Task: estimate the r2SCAN meta-GGA result for D023-ZrGa$_{3}$.
Answer: plasma energy 4.9 eV, root mean square Fermi speed 0.87 ×10⁶ m/s, states of both spins at Fermi level 0.21 per eV per atom, electron phonon coupling lambda 0.27, transport electron phonon coupling 0.27 and phonon energy below which half of the transport coupling lies 17 meV

Q: What does r2SCAN meta-GGA give for scandium hafnium nitride (ScHfN$_{2}$) [R$\bar{3}$m]?
A: The interband ε2 (3 eV) is 1.0 and the interband ε2 (5 eV) is 4.9.

Q: What does r²SCAN+rVV10 give for cesium aluminum antimonide (Cs$_{3}$AlSb$_{2}$) [Ibam]?
A: The mean Bader basin volume (Cs) is 42.4 Å³, the mean Bader basin volume (Al) is 12.1 Å³ and the mean Bader basin volume (Sb) is 57.9 Å³.

Task: estimate the r2SCAN meta-GGA result for Lu2Th3Sn3B [P63/mcm].
Answer: shear modulus 50 GPa and Young's modulus 124 GPa

Q: What does r2SCAN meta-GGA give for calcium molybdenum boride (CaMoB$_{3}$) [P2$_{1}$/m]?
A: The field gradient Vzz (Ca) is -3.04 ×10²¹ V/m², the field gradient's asymmetry (Ca) is 0.27, the quadrupole coupling size (Ca) is 3.00 MHz, the highest NQR line (Ca) is 0.638 MHz, the field gradient Vzz (Mo) is 5.58 ×10²¹ V/m² and the field gradient's asymmetry (Mo) is 0.64.

Task: estimate the PBE0 result for Ag on Zn's site next to Sn on Zn's site in wurtzite ZnO [P63mc].
Answer: binding energy (positive if they attract) (Ag_Zn(0) + Sn_Zn(+2) → Ag_Zn–Sn_Zn(+2)) 0.32 eV and binding energy (positive if they attract) (Ag_Zn(-1) + Sn_Zn(+2) → Ag_Zn–Sn_Zn(+1)) 1.05 eV

Q: What does r²SCAN+rVV10 give for ordered CdTe$_{0.25}$S$_{1.75}$ [R3]?
A: The shear modulus is 24 GPa and the Young's modulus is 64 GPa.

Q: What does r2SCAN meta-GGA give for RhPt$_{2}$Cu$_{5}$ intermetallic [I4/mmm]?
A: The unscreened plasma energy of free electrons is 5.43 eV, the plasmonic quality −ε1/ε2 at 633 nm is 0.69, the sunlight absorbed by an opaque piece is 29 %, the daylight through a 10 nm film is 26 %, the width of hyperbolic range is 0.00 eV and the mean interband ε2 from 800 to 2500 nm is 46.

Task: estimate the r²SCAN+U result for sodium thallium chromium fluoride (NaTl$_{2}$Cr$_{3}$F$_{12}$) [C2/m].
Answer: electrons per atom (filled shells, F 2p) 5.6 and band centre from the valence band top (filled shells, F 2p) -3.73 eV

Q: What does r²SCAN+rVV10 give for cesium cadmium plutonium sulfide (Cs$_{3}$CdPu$_{2}$S$_{6}$) [C2/m]?
A: The site moments (Pu) is 4.40 μB.

Task: estimate the DFT (PBEsol) result for ordered AlP$_{0.8}$As$_{0.2}$ [I$\bar{4}$m2].
Answer: static dielectric constant 10.7

Task: estimate the HSE06+D3 result for GaBr$_{2}$I [P$\bar{1}$].
Answer: lattice constant a 7.072 Å, lattice constant b 7.316 Å, lattice constant c 7.769 Å, density 3.823 g/cm³, mean distance to the nearest neighbour 2.371 Å and shortest distance from Ga to its first shell of neighbours 2.276 Å